DFT results

BaGaSn in P3m1 was studied in DFT (r2SCAN), where its states at the Fermi level equals 0.43 per eV per atom. Zn17Ca2 in R-3m was studied in DFT (r2SCAN), where its states at the Fermi level equals 0.31 per eV per atom. Within DFT (r2SCAN), Al2La5Ge2 in Cmce is found to have a states at the Fermi level of 0.51 per eV per atom. Within DFT (r2SCAN), Os2B3 in P6_3/mmc is found to have a states at the Fermi level of 0.16 per eV per atom. Ni2Ti2GeSb in I-42d was studied in DFT (r2SCAN), where its states at the Fermi level equals 0.55 per eV per atom. Within DFT (r2SCAN), Pd5YCaSi2 in P4/mmm is found to have a states at the Fermi level of 0.48 per eV per atom. AlW5V6 in Cmmm was studied in DFT (r2SCAN), where its states at the Fermi level equals 0.94 per eV per atom. Within r2SCAN+rVV10, ordered Ba1.5Ca0.5Pd in C2/m is found to have a states at the Fermi level of 0.44 per eV per atom. Ag3Mg9Ca in C2/m was studied in DFT (r2SCAN), where its states at the Fermi level equals 0.45 per eV per atom. Within DFT (r2SCAN), Zn5Cu4Ru in Pmmm is found to have a states at the Fermi level of 0.24 per eV per atom. Cu2Mg2Y in P2_1/m was studied in DFT (r2SCAN), where its states at the Fermi level equals 0.47 per eV per atom. Within DFT (r2SCAN), In2Pd2Sr in Pnma is found to have a states at the Fermi level of 0.47 per eV per atom. YSb4Te7 in P-3m1 was studied in r2SCAN+rVV10, where its states at the Fermi level equals 0.36 per eV per atom. Within DFT (r2SCAN), SnPd2Sb in Pbcm is found to have a states at the Fermi level of 0.40 per eV per atom. Within DFT (r2SCAN), Al2FeHf6 in P-62m is found to have a states at the Fermi level of 0.88 per eV per atom. AlAuCu6 in P-6m2 was studied in DFT (r2SCAN), where its states at the Fermi level equals 0.26 per eV per atom.